Computed values

Calculations on FLi₄O₄V (Cc) with HSE06 (remark: or more) yield a HSE06 conduction-band effective mass in the heavy-mass direction of 50 mₑ.